How well do first-principles methods describe BePo (F-43m)?

Density
- calculated, HSE06+D3: 7.67 g/cm³
- lab: 7.3 g/cm³ (sphalerite)